Computed values

tetragonal TiYMg₆ (P4/mmm), Y-site Sc, 1 in 4 / MS-B86bl / average DOS within approximately ±0.4 eV of the Fermi level 0.648 states/eV per atom / degree of spin polarisation around E_F 1.59 % / M_tot per cell 9.217 μB / largest local spin magnetic moment μ_spin 1.422 μB
tetragonal AgMgSr (P4/nmm) / GGA-PBEsol / calculated energy band gap 0.0 eV
orthorhombic CaNaRb₂Cl₅ (Cmcm) / r2SCAN+rVV10 / VB1–VB2 splitting 0.12 eV
chalcopyrite MgGeSb₂, temperature: 900, bands: hse06, carriers: electrons, doping: 19 / strained cells' stresses (r2SCAN+rVV10) / longitudinal modulus used as AMSET input 74 GPa